Calculated properties

Calculations on hexagonal SbPoCl (P6$_{3}$mc) with r2SCAN+rVV10 yield a calculated SOC-corrected minimum direct gap of 0.07 eV.

Calculations on orthorhombic Fe$_{2}$Ni (Pnma) with r2SCAN with spin–orbit coupling yield a nickel orbital moment m$_{orb}$ for S ∥ c of 0.053 μ_B.

Calculations on hexagonal Ti$_{2}$P (P$\bar{6}$2m) with HSE06 (remark: doubtful: it includes the strain energy of another functional's geometry) yield a formation energy of -1.20 eV per atom.

With r2SCAN, we obtain for cubic Au$_{2}$AgSn (Fm$\bar{3}$m) an electronic DOS at the Fermi energy of 0.22 per eV per atom.

With PBEsol, we obtain for a neutral Mn$_\text{i}$ center in trigonal FrMnO$_{6}$At (P312) (27-site supercell) (remark: not the ground state) a calculated E$_{LUMO}$ − E$_{HOMO}$ of 0.031 eV.

Calculations on tetragonal Nb$_{5}$Ge$_{3}$ with r2SCAN yield a coefficient of thermal expansion (CTE) in the a direction at 300 K of 6.3 10⁻⁶/K, a coefficient of linear thermal expansion (CLTE) parallel to b at 300 K of 6.3 10⁻⁶/K and a c-axis CTE at 300 K of 10.6 10⁻⁶/K.

Calculations on ilmenite cadmium metastannate with LDA yield a lowest optical phonon frequency at Γ (imaginary shown as negative) of 114.2 cm-1.

With r2SCAN, we obtain for trigonal RaCd$_{2}$Sb$_{2}$ (P$\bar{3}$m1) (same cell size and shape as RaCd$_{2}$As$_{2}$) a lowest optical phonon frequency at Γ (imaginary shown as negative) of 47.08 cm-1.

Calculations on a film of CsCl-type PrMg(100) on orthorhombic SiS$_{2}$(010) with r2SCAN+rVV10 (remark: this method failed a lab check: work of separation) yield a work of separation (WoS) of 3.25 J/m^2.

With r2SCAN+rVV10, we obtain for triclinic MoH$_{5}$C$_{9}$O$_{3}$F$_{3}$ (P1) an occupation n_2p per O atom of 4.4, a mean energy of the filled oxygen 2p states measured from the valence band edge of -6.00 eV, an occupation n_2p per F atom of 5.4 and a mean energy of the filled fluorine 2p states measured from the valence band edge of -5.79 eV.

Calculations on tetragonal Sc$_{3}$IrZn$_{2}$ (P4/mmm) with r2SCAN yield a formation energy of -0.67 eV per atom.

With r2SCAN, we obtain for orthorhombic Ti$_{2}$Zn$_{5}$Sn (Pbam) a formation energy of -0.25 eV per atom.

With r2SCAN, we obtain for monoclinic YPtZn$_{3}$ (P2$_{1}$/m) a mean atoms-in-molecules (AIM) charge on Y of 1.75 e, a mean atoms-in-molecules (AIM) charge on Pt of -1.50 e and a mean atoms-in-molecules (AIM) charge on Zn of -0.08 e.

With r2SCAN, we obtain for monoclinic Sc$_{6}$Ge$_{2}$Te$_{3}$Se (C2/m) an occupation n_5s per Te atom of 1.7, a normalized first moment of the occupied Te 5s projected density of states about E$_{F}$ of -12.39 eV, an occupation n_5p per Te atom of 4.7, a normalized first moment of the occupied Te 5p projected density of states about E$_{F}$ of -3.99 eV, an occupation n_4p per Se atom of 4.8 and a normalized first moment of the occupied Se 4p projected density of states about E$_{F}$ of -4.99 eV.

With r2SCAN+U, we obtain for rhombohedral SrYMnFeO$_{6}$ (R3) a calculated band gap of 1.83 eV.

Calculations on DyPtAs (P63/mmc) with r2SCAN yield a modulus of elasticity in shear of 50.1 GPa, a Young's modulus of 133 GPa, a Poisson's ratio of 0.32, a density of 12 g/cc, a bulk modulus of 118 GPa and a Ranganathan–Ostoja-Starzewski anisotropy index of 0.35.